First-principles data

compound, symmetry, theory, lightness (L*), a* (CIELAB colour), CIE b*, CIELAB chroma C*
Ca8As5S, I-4, r2SCAN+rVV10, 59, -3, -12, 13
Zr3AsN, Cmcm, r2SCAN, 79, -1, 5, 5
Ca2MgAg5, I4/mmm, r2SCAN, 83, 3, -5, 6
Rh2HfIn, P4/mmm, r2SCAN, 74, -1, 8, 8
Ca2Au7Zn, P-4m2, r2SCAN, 80, 1, 14, 14
Sc6CO2N3, C2/m, r2SCAN, 54, -4, -4, 6
Sc3RhGa12, P4/mmm, r2SCAN, 85, -1, 2, 2
Ti3Te4Se2, P3m1, r2SCAN+rVV10, 66, -3, 2, 4
TiPd14In, P4/mmm, r2SCAN, 86, 0.00, 3, 3
Sc2AlGe2, Immm, r2SCAN, 77, 1, 4, 4
HoRuGe, Pnma, r2SCAN, 74, 2, 1, 2
KCuZrTeS2, Cmcm, r2SCAN+rVV10, 64, 5, -6, 8